DFT results

When C14H13BrCl2N2O2PtS (space group P-1) is calculated with r2SCAN+rVV10, the C 2p orbital occupancy per atom is 2.7, the centroid of the occupied C 2p PDOS (E_VBM = 0) is -5.33 eV, the O 2p orbital occupancy per atom is 4.5, the centroid of the occupied O 2p PDOS (E_VBM = 0) is -4.74 eV, the S 3p orbital occupancy per atom is 2.4 and the centroid of the occupied S 3p PDOS (E_VBM = 0) is -6.50 eV.
When La2Ni7Al3 (space group P2/m) is calculated with r2SCAN, the Al 3p orbital occupancy per atom is 2.4 and the centroid of the occupied Al 3p PDOS (EF = 0) is -3.38 eV.
When TaMoIr6 (space group P-6m2) is calculated with r2SCAN, the Ta 5d orbital occupancy per atom is 3.9, the centroid of the occupied Ta 5d PDOS (EF = 0) is -3.82 eV, the Mo 4d orbital occupancy per atom is 5.2, the centroid of the occupied Mo 4d PDOS (EF = 0) is -3.64 eV, the Ir 5d orbital occupancy per atom is 7.8 and the centroid of the occupied Ir 5d PDOS (EF = 0) is -3.93 eV.
We ran r2SCAN+rVV10 on Pb6Bi2Se2S7 (space group R-3m) and found that its Se 4p orbital occupancy per atom is 4.5, its centroid of the occupied Se 4p PDOS (E_VBM = 0) is -2.54 eV, its S 3p orbital occupancy per atom is 4.7 and its centroid of the occupied S 3p PDOS (E_VBM = 0) is -2.72 eV.
When SrTiTeO6 (space group P-31c) is calculated with r2SCAN, the O 2p orbital occupancy per atom is 5.0 and the centroid of the occupied O 2p PDOS (E_VBM = 0) is -1.81 eV.
When AgBiPtTe3 (space group Pnma) is calculated with r2SCAN+rVV10, the Ag 4d orbital occupancy per atom is 9.8, the centroid of the occupied Ag 4d PDOS (EF = 0) is -4.88 eV, the Bi 6s orbital occupancy per atom is 1.9, the centroid of the occupied Bi 6s PDOS (EF = 0) is -11.20 eV, the Bi 6p orbital occupancy per atom is 2.8 and the centroid of the occupied Bi 6p PDOS (EF = 0) is -3.61 eV.
When Ra4CeMn3O12 (space group R-3m) is calculated with r2SCAN+U, the Ce 5d orbital occupancy per atom is 1.7, the centroid of the occupied Ce 5d PDOS (E_VBM = 0) is -2.70 eV, the Ce 4f orbital occupancy per atom is 0.9, the centroid of the occupied Ce 4f PDOS (E_VBM = 0) is -1.36 eV, the Mn 3d orbital occupancy per atom is 4.8 and the centroid of the occupied Mn 3d PDOS (E_VBM = 0) is -3.43 eV.
We ran r2SCAN+U on LiNpMo2O8 (space group C2) and found that its Np 6d orbital occupancy per atom is 1.1, its centroid of the occupied Np 6d PDOS (E_VBM = 0) is -5.68 eV, its Np 5f orbital occupancy per atom is 4.1, its centroid of the occupied Np 5f PDOS (E_VBM = 0) is -0.24 eV, its Mo 4d orbital occupancy per atom is 3.4 and its centroid of the occupied Mo 4d PDOS (E_VBM = 0) is -6.39 eV.
When RhAu4Zn5 (space group P4/mmm) is calculated with r2SCAN, the Rh 4d orbital occupancy per atom is 8.8, the centroid of the occupied Rh 4d PDOS (EF = 0) is -2.30 eV, the Au 5d orbital occupancy per atom is 9.8, the centroid of the occupied Au 5d PDOS (EF = 0) is -5.14 eV, the Zn 3d orbital occupancy per atom is 10 and the centroid of the occupied Zn 3d PDOS (EF = 0) is -7.72 eV.
When Ca(HSeO3)2·H2O (space group P-1) is calculated with r2SCAN, the H 1s orbital occupancy per atom is 0.4, the centroid of the occupied H 1s PDOS (E_VBM = 0) is -6.52 eV, the Se 4p orbital occupancy per atom is 2.1, the centroid of the occupied Se 4p PDOS (E_VBM = 0) is -4.57 eV, the O 2p orbital occupancy per atom is 5.0 and the centroid of the occupied O 2p PDOS (E_VBM = 0) is -2.78 eV.
When Mg2Pt3Al (space group Cmmm) is calculated with r2SCAN, the Pt 5d orbital occupancy per atom is 9.2, the centroid of the occupied Pt 5d PDOS (EF = 0) is -3.91 eV, the Al 3p orbital occupancy per atom is 2.5 and the centroid of the occupied Al 3p PDOS (EF = 0) is -4.82 eV.
When NaH4I (space group Immm) is calculated with r2SCAN+rVV10, the H 1s orbital occupancy per atom is 1.0, the centroid of the occupied H 1s PDOS (E_VBM = 0) is -5.42 eV, the I 5p orbital occupancy per atom is 5.8 and the centroid of the occupied I 5p PDOS (E_VBM = 0) is -0.68 eV.
We ran r2SCAN+U on Ac2MnIrO8 (space group P-1) and found that its Ir 5d orbital occupancy per atom is 6.1, its centroid of the occupied Ir 5d PDOS (E_VBM = 0) is -4.74 eV, its O 2p orbital occupancy per atom is 4.7 and its centroid of the occupied O 2p PDOS (E_VBM = 0) is -2.99 eV.
When Rb2Li2HfS4 (space group C2/m) is calculated with r2SCAN, the Rb 4p orbital occupancy per atom is 6.0, the centroid of the occupied Rb 4p PDOS (E_VBM = 0) is -10.52 eV, the Hf 5d orbital occupancy per atom is 2.5, the S 3p orbital occupancy per atom is 5.1 and the centroid of the occupied S 3p PDOS (E_VBM = 0) is -1.70 eV.
When CaPd5Au2 (space group I4/mmm) is calculated with r2SCAN, the Pd 4d orbital occupancy per atom is 9.5, the centroid of the occupied Pd 4d PDOS (EF = 0) is -2.18 eV, the Au 5d orbital occupancy per atom is 9.7 and the centroid of the occupied Au 5d PDOS (EF = 0) is -4.20 eV.
When BaTbMn2O6 (space group Cmmm) is calculated with r2SCAN+U, the O 2p orbital occupancy per atom is 5.1 and the centroid of the occupied O 2p PDOS (EF = 0) is -3.50 eV.
When Y2RuAu (space group Fm-3m) is calculated with r2SCAN, the Y 4d orbital occupancy per atom is 2.1, the centroid of the occupied Y 4d PDOS (EF = 0) is -2.40 eV, the Ru 4d orbital occupancy per atom is 7.6, the centroid of the occupied Ru 4d PDOS (EF = 0) is -1.64 eV, the Au 5d orbital occupancy per atom is 9.5 and the centroid of the occupied Au 5d PDOS (EF = 0) is -5.27 eV.
When Mn(C3H6O)2(SCN)2 (space group P-1) is calculated with r2SCAN+rVV10, the C 2p orbital occupancy per atom is 2.6, the centroid of the occupied C 2p PDOS (E_VBM = 0) is -5.76 eV, the O 2p orbital occupancy per atom is 4.6, the centroid of the occupied O 2p PDOS (E_VBM = 0) is -5.06 eV, the S 3p orbital occupancy per atom is 4.3 and the centroid of the occupied S 3p PDOS (E_VBM = 0) is -2.98 eV.
When C12H6N2S3 (space group P-1) is calculated with r2SCAN+rVV10, the C 2p orbital occupancy per atom is 2.7, the centroid of the occupied C 2p PDOS (E_VBM = 0) is -5.33 eV, the H 1s orbital occupancy per atom is 0.7, the centroid of the occupied H 1s PDOS (E_VBM = 0) is -6.37 eV, the N 2p orbital occupancy per atom is 3.5 and the centroid of the occupied N 2p PDOS (E_VBM = 0) is -4.35 eV.
When K7O2I2Cl (space group I4/mmm) is calculated with r2SCAN+rVV10, the K 3p orbital occupancy per atom is 6.0, the centroid of the occupied K 3p PDOS (E_VBM = 0) is -14.09 eV, the O 2p orbital occupancy per atom is 5.4, the centroid of the occupied O 2p PDOS (E_VBM = 0) is -0.48 eV, the I 5p orbital occupancy per atom is 5.7 and the centroid of the occupied I 5p PDOS (E_VBM = 0) is -3.43 eV.
When YbCoGe2 (space group Cmcm) is calculated with r2SCAN, the Ge 4s orbital occupancy per atom is 1.3, the centroid of the occupied Ge 4s PDOS (EF = 0) is -9.01 eV, the Ge 4p orbital occupancy per atom is 2.8 and the centroid of the occupied Ge 4p PDOS (EF = 0) is -3.34 eV.
When Ag3GaAl2 (space group P21/m) is calculated with r2SCAN, the Ag 4d orbital occupancy per atom is 9.8, the centroid of the occupied Ag 4d PDOS (EF = 0) is -5.71 eV, the Ga 4s orbital occupancy per atom is 1.3, the centroid of the occupied Ga 4s PDOS (EF = 0) is -6.41 eV, the Ga 4p orbital occupancy per atom is 2.4 and the centroid of the occupied Ga 4p PDOS (EF = 0) is -4.01 eV.
We ran r2SCAN+rVV10 on Na2LiTlCl6 (space group R3) and found that its Tl 6s orbital occupancy per atom is 1.0, its centroid of the occupied Tl 6s PDOS (E_VBM = 0) is -5.22 eV, its Tl 6p orbital occupancy per atom is 1.3, its Cl 3p orbital occupancy per atom is 5.6 and its centroid of the occupied Cl 3p PDOS (E_VBM = 0) is -0.93 eV.
When BaIn2Sb2 (space group P6_3/mmc) is calculated with r2SCAN+rVV10, the Ba 5p orbital occupancy per atom is 6.0, the centroid of the occupied Ba 5p PDOS (EF = 0) is -14.47 eV, the In 5s orbital occupancy per atom is 1.2, the centroid of the occupied In 5s PDOS (EF = 0) is -6.30 eV, the In 5p orbital occupancy per atom is 1.9 and the Sb 5s orbital occupancy per atom is 1.6.